{"compound": "Cd2MgS2Te", "space_group": "No. 44", "method": "hybrid DFT (HSE06)", "me* [m_e]": 0.18}
{"compound": "RaPdO3", "space_group": "No. 186", "method": "DFT (LDA)", "me* [m_e]": 1.14}
{"compound": "C4H3BrN2", "space_group": "P21/c", "system": "at 3 GPa", "method": "HSE06+D3(BJ)", "me* [m_e]": 2.93}
{"compound": "C3H7MnNO6", "space_group": "No. 33", "method": "r2SCAN+U+rVV10", "me* [m_e]": 7.00}